First-principles data

r²SCAN run on CrFe (P4/nmm) finished: density of states at the Fermi level = 0.60 per eV per atom